DFT results

crystal & symmetry & system & experiment & functional & result \\
\hline
MgPtNiIn & F-43m & -1% uniaxial strain along [111] & - & PBEsol+DMFT & electronic specific-heat coefficient γ 5.892 mJ/(mol K²) \\
Cd8Te7Se & F-43m, cubic & - & - & r²SCAN+rVV10 & mean atomic volume Vat (T = 300 K) 33.95 A^3/atom; theoretical density at a temperature of 300 K 5.72 g/cm³; B_static 44 GPa; bulk modulus K at T = 0 K 43 GPa; bulk modulus K at T = 300 K 43 GPa; Cp(300 K) 390 J/(mol K) \\
Ti4Rh3 & R-3 & - & - & DFT (r2SCAN) & energy above the hull (EAH) 37 meV per atom; cohesive energy 5.72 eV per atom; density of states at the Fermi level 0.90 per eV per atom; unenhanced Sommerfeld coefficient γ 14.77 mJ/(mol K²); density 8.01 g/cm³ \\
DyCo2Ge2 & I4/mmm, tetragonal & - & - & PBEsol+DMFT & electronic specific-heat coefficient γ 9.525 mJ/(mol K²) \\
PdTeI2 & P21/m, monoclinic & [100], [010] shear strain component = +2.25% & - & PBEsol+DMFT & electronic specific-heat coefficient γ 0.616 mJ/(mol K²) \\
Rh5InAl4 & P4/mmm, tetragonal & - & - & DFT (r2SCAN) & energy above the hull (EAH) 4 meV per atom; cohesive energy 5.43 eV per atom; density of states at the Fermi level 0.26 per eV per atom; unenhanced Sommerfeld coefficient γ 6.1 mJ/(mol K²); density 8.82 g/cm³ \\
Sc3CoRh2 & P-3m1, trigonal & - & - & DFT (r2SCAN) & energy above the hull (EAH) 7 meV per atom; cohesive energy 5.43 eV per atom; density of states at the Fermi level 0.28 per eV per atom; unenhanced Sommerfeld coefficient γ 4.02 mJ/(mol K²); density 6.79 g/cm³ \\
Pt2Te3 & R-3m & - & - & r²SCAN+rVV10 & specific heat capacity at 300 K 0.159 J g⁻¹ K⁻¹; electronic heat capacity 1.0 J/(mol K) \\
Ta4W2Ru3 & P-3m1, trigonal & - & - & PBEsol+DMFT & electronic specific-heat coefficient γ 27.585 mJ/(mol K²) \\
Ta8CoSi3 & P422, tetragonal & - & - & PBEsol+DMFT & electronic specific-heat coefficient γ 26.65 mJ/(mol K²) \\
monoclinic Cr3Se4 & - & - & - & DFT (r2SCAN) & isochoric heat capacity CV at T = 50 K 44.8 J/(mol K); isochoric heat capacity CV at T = 100 K 109.2 J/(mol K); isochoric heat capacity CV at T = 200 K 153.3 J/(mol K); isochoric heat capacity CV at T = 298 K 164.5 J/(mol K); isochoric heat capacity CV at T = 600 K 172.2 J/(mol K); isochoric heat capacity CV at T = 1000 K 173.6 J/(mol K) \\
TiTaGaC & P-3m1 & on the lattice of HfTaGaC & - & PBEsol+DMFT & electronic specific-heat coefficient γ 4.064 mJ/(mol K²) \\
Mg2Ag3Zn2 & C2/m, monoclinic & - & - & DFT (r2SCAN) & energy above the hull (EAH) 40 meV per atom; cohesive energy 2.25 eV per atom; density of states at the Fermi level 0.25 per eV per atom; unenhanced Sommerfeld coefficient γ 4.13 mJ/(mol K²); density 7.11 g/cm³ \\
Pd5Bi2 with 2 of 8 Bi atoms replaced by In & - & - & - & DFT (r2SCAN) & volume change relative to the constituent elements -13.62 %; heat of formation -0.3265 eV/atom; energy above the convex hull of competing phases 0.0121 eV/atom \\
W2Ru7Co3 & Pm & - & - & PBEsol+DMFT & electronic specific-heat coefficient γ 30.49 mJ/(mol K²) \\
MgTiIr2 & Fm-3m & - & - & DFT (r2SCAN) & isochoric heat capacity CV at T = 50 K 20.0 J/(mol K); isochoric heat capacity CV at T = 100 K 51.2 J/(mol K); isochoric heat capacity CV at T = 200 K 80.4 J/(mol K); isochoric heat capacity CV at T = 298 K 90.0 J/(mol K); isochoric heat capacity CV at T = 600 K 97.2 J/(mol K); isochoric heat capacity CV at T = 1000 K 98.8 J/(mol K) \\
Sr2InBi2 & Cmc21 & - & - & r²SCAN+rVV10 & energy above the hull (EAH) 84 meV per atom; cohesive energy 3.11 eV per atom; density of states at the Fermi level 0.21 per eV per atom; unenhanced Sommerfeld coefficient γ 2.45 mJ/(mol K²); density 6.63 g/cm³; formation energy with SOC -0.767 eV per atom \\
Ti3NbGa2 & P-3m1, trigonal & - & - & DFT (r2SCAN) & energy above the hull (EAH) 0.0 meV per atom; cohesive energy 4.83 eV per atom; density of states at the Fermi level 0.68 per eV per atom; unenhanced Sommerfeld coefficient γ 9.60 mJ/(mol K²); density 6.46 g/cm³ \\
Ru2Al3 & I4/mmm & - & - & PBEsol+DMFT & electronic specific-heat coefficient γ 3.010 mJ/(mol K²) \\
NiSnGe & F-43m, cubic & - & - & PBEsol+DMFT & electronic specific-heat coefficient γ 3.009 mJ/(mol K²) \\
La5Ni2As & P21/c & - & - & PET-MAD, harmonic, on a structure that the potential relaxed and DFT didn't & ω_upper/ω_lower of the lowest phonon gap (MLIP, 1 if none) 1; zero-point vibrational energy (ZPVE) from a machine-learning interatomic potential 16.1 meV per atom; MLIP vibrational entropy S_vib at 298 K 392.8 J/(mol K) \\
PuAl4 & Imma, orthorhombic & - & density 6.02 g/cm³ (UAl4 type, X-ray), formation enthalpy -181 kJ/mol & DFT (r2SCAN) & energy above the hull (EAH) 2 meV per atom; cohesive energy 3.84 eV per atom; density of states at the Fermi level 0.67 per eV per atom; unenhanced Sommerfeld coefficient γ 7.85 mJ/(mol K²); density 6.22 g/cm³; formation energy with SOC -0.326 eV per atom \\
SmPdIn & P-62m, hexagonal & - & - & DFT (r2SCAN) & energy above the hull (EAH) 0.0 meV per atom; density of states at the Fermi level 0.88 per eV per atom; unenhanced Sommerfeld coefficient γ 6.24 mJ/(mol K²); density 9.13 g/cm³ \\
ε-Cu3Sn & Pmmn, orthorhombic & - & heat capacity 101 J/(mol K) (orthorhombic Cu3Ti type) & DFT (r2SCAN) & isochoric heat capacity CV at T = 50 K 37.6 J/(mol K); isochoric heat capacity CV at T = 100 K 73.6 J/(mol K); isochoric heat capacity CV at T = 200 K 92.0 J/(mol K); isochoric heat capacity CV at T = 298 K 96.0 J/(mol K); isochoric heat capacity CV at T = 600 K 98.8 J/(mol K); isochoric heat capacity CV at T = 1000 K 99.6 J/(mol K) \\